At the HSE06 level, MoTeSe [P-6m2] shows a computed minimum direct energy gap of 0.79 eV, a computed band gap including spin-orbit coupling of 0.60 eV and a computed minimum direct band gap with spin-orbit coupling of 0.60 eV.
According to r²SCAN, Ti10GaSb6 [P-31m] has a V/N of 18.3 Å^3/atom.
According to r²SCAN, Sc2ZrNiAu2Al3 [Amm2] has a Drude plasma frequency of 3.22 eV, an rms electron group velocity at E_F of 3.50 ×10⁵ m/s, a ρ_0 × λ of 17.4 ×10⁻¹⁶ Ω m², a plasma frequency along the direction where it is lowest of 2.29 eV, a largest principal value of ω_p of 4.42 eV and a resistivity–mean free path product along the best axis of 9.22 ×10⁻¹⁶ Ω m².
At the r²SCAN+rVV10 level, ordered Cs0.5K0.5BaI3 [R3] shows a formation energy of -1.88 eV/atom.
At the r²SCAN level, Ba2Ag2GeAs [P-6m2] shows a density of 6.19 g/cm^3, an energy relative to the most stable decomposition products of 42 meV per atom and a cohesive energy per atom of 3.45 eV/atom.
At the the RPA on the volume (on r²SCAN's orbitals) level, CoAuO2 [P63/mmc] shows a RPA atomic volume of 11.08 Å^3/atom.
At the r²SCAN+U level, HoCu3Mn4O12 [Im-3] shows a reflectance at a wavelength of 450 nm of 28 %, a reflectance at a wavelength of 550 nm of 22 %, a reflectance at a wavelength of 633 nm of 24 % and a reflectance at a wavelength of 650 nm of 25 %.
According to r²SCAN+U, AgCu2F6 [P21/c] has an occupation n_4d per Ag atom of 9.3, an Ag 4d-band center vs. VBM (occupied states) of -2.20 eV, an occupation n_3d per Cu atom of 9.1, a Cu 3d-band center vs. VBM (occupied states) of -3.01 eV, an occupation n_2p per F atom of 5.7 and a F 2p-band center vs. VBM (occupied states) of -3.31 eV.
At the r²SCAN+rVV10 level, Tl2BaCeSe4 [P2/m] shows a principal component of the electric field gradient at the barium site of -7.08 ×10²¹ V/m², an asymmetry parameter of the electric field gradient at Ba of 0.91, a magnitude of e²qQ/h at the Ba site of 40.4 MHz and a highest Ba NQR frequency of 22.8 MHz.
At the HSE06 + SOC level, hole carriers in ScInS2 [R-3m] shows a Seebeck coefficient (1e+18 cm⁻³ doping, 600 K) of 461 μV K⁻¹, a Seebeck coefficient (1e+19 cm⁻³ doping, 600 K) of 268 μV K⁻¹ and a Seebeck coefficient (1e+20 cm⁻³ doping, 600 K) of 103 μV K⁻¹.
Experiment gives InN (P63mc) a cohesive energy of 3.86 eV per atom (heats of formation). Experiment gives InN (wurtzite, P63mc) a density of 6810 kg/m³ (300 K). According to r²SCAN, B1 InN has an energy above the hull (EAH) of 169 meV per atom, a cohesive energy per atom of 3.52 eV/atom and a density of 8.48 g/cm^3.
According to r²SCAN, Cs2Al2O(AsO4)2 [P-1] has a C44 of 12.0 GPa, a C55 of 24.6 GPa, a C66 of 20.3 GPa, a C14 of -1.6 GPa, a C15 of 0.3 GPa and a C16 of 1.6 GPa.